First-principles data

Hf₂PtS₆ (#164), ε = +2% along [112̄0], all other strain components zero by rVV10 → E_strain 3.945 meV/atom, applied uniaxial stress (σ > 0 for tension) 2.877 GPa
CdF₆MoTl (#163) by r2SCAN+U → calculated band gap 3.26 eV
thallium(I) orthovanadate (#173) by r2SCAN+rVV10 → orientation-averaged dn/dp 118.95 10⁻³ per GPa, maximum stress-optic coefficient 32.46 per TPa, largest longitudinal-mode acousto-optic figure of merit 346.60 10⁻¹⁵ s³/kg, max. Brillouin FOM (n⁷p²/ρv) 2449.5 10⁻⁹ m² s/kg
Ga₃La₂Rh (#8) by r²SCAN → 450 nm reflectance 53 %, 550 nm reflectance 54 %, 633 nm reflectance 55 %, 650 nm reflectance 55 %
CaF₆Nb (#2) by r²SCAN → energy above hull (E_hull) 28 meV/atom, cohesive energy of the solid 5.35 eV/atom, ρ 2.72 g/cm³
zinc sulfide (#156), at a temperature of 300 K by r²SCAN → lattice thermal conductivity (k_L) 32 W/m·K, monoisotopic lattice thermal conductivity 35 W/m·K, κ_L at 100 nm grain size 9.8 W/m·K, lattice thermal diffusivity α_L 17 mm²/s, ρc_v 1.91 MJ/(m³ K), heat-capacity-weighted anharmonic phonon linewidth as a percentage of frequency 1.8 [expt.: ZnS (zincblende, F-43m): thermal conductivity 26.4 W/(m K) (273 K, mineral)]
Ni₅PdSe₈ (#216) by r²SCAN → net magnetic moment μ 0.07 μB/atom
SbNSe (P21/c) by r2SCAN+rVV10 → Pugh's ductility index (B/G) 1.70, longitudinal sound velocity 1.93 km s⁻¹, transverse speed of sound 1.11 km s⁻¹, average elastic wave velocity v_m 1.23 km s⁻¹, Debye temperature θ_D 116 K, amorphous limit of the lattice thermal conductivity 0.23 W/m·K
Ba2FeSnO6 (Fm-3m) by r²SCAN → Curie point T_c 333 K, mean-field ordering temperature 441 K, Θ_CW 441 K, spin wave (SW) bandwidth W_SW 85 meV
As₂N₃Sr₈ (#12) by r2SCAN+rVV10 → J_s 0.027 T, Fermi-level spin polarization 57 %
GaN₄PZn₂ (#82), europium replacing zinc (Eu_Zn), Wyckoff 2c, x = 0, y = 0.5, z = 0.25 by r2SCAN with HSE06 band edges → zero-phonon line for electron capture in charge state +1 2.00 eV, reorganisation energy λ for electron capture by a centre of charge +1 0.38 eV, mean phonon energy ħω for electron capture at q = +1 81 meV, lower bound on the Huang–Rhys factor S for electron capture in charge state +1 4.7, PL band maximum ħω_max for radiative capture of a CBM electron in charge state +1 1.62 eV
Br₃GeLa₆Si₂ (#12) by r2SCAN+rVV10 → unscreened intraband plasma energy 3.40 eV, smallest principal Drude plasma energy ħω_p 2.85 eV, position of the lowest plasmon resonance 1.11 eV, width of the transparency window above the plasmon 0.00 eV, solar absorptance of an opaque sample 62 %, fraction of daylight transmitted by a 10-nm-thick film 50 %
O₁₂Re₂Y₅ (#12) by r²SCAN → formation energy per atom -3.18 eV/atom
Cl₅K₂LiPu (#36) by r2SCAN+U → main component V_zz of the EFG tensor at Li 0.108 ×10²¹ V/m², EFG asymmetry parameter η at the Li site 0.39, Li quadrupolar coupling magnitude 0.105 MHz, highest Li NQR frequency 0.054 MHz
Ge2SeS (Pmc21) by r2SCAN+rVV10 → root-mean-square displacement of Ge along one axis at 298 K 0.121 Å, root-mean-square displacement of Se along one axis at 298 K 0.112 Å, root-mean-square displacement of S along one axis at 298 K 0.116 Å
Hf5Si3N (P63/mcm), (0001) surface, ending in half a plane of Hf2N over Hf3Si3 by r²SCAN → change in distance of the outermost Hf atoms from the slab midplane on relaxation 0.00 Å, change in distance of the outermost N atoms from the slab midplane on relaxation -0.37 Å